r2SCAN run on SrPd4CuSn2 in R-3m finished: convex hull distance ΔE_hull = 65 meV/atom, atomisation energy per atom = 4.11 eV/atom, density of states at the Fermi level = 0.46 per eV per atom, bare linear specific-heat coefficient γb = 8.72 mJ/(mol K²), ρ = 8.65 g/cm3, formation energy E_f calculated with spin–orbit coupling (SOC) = -0.523 eV/atom
r2SCAN+rVV10 run on RbTcH2Br8 in C2/m finished: convex hull distance ΔE_hull = 62 meV/atom, atomisation energy per atom = 2.64 eV/atom, density of states at the Fermi level = 0.30 per eV per atom, bare linear specific-heat coefficient γb = 8.4 mJ/(mol K²), ρ = 4.04 g/cm3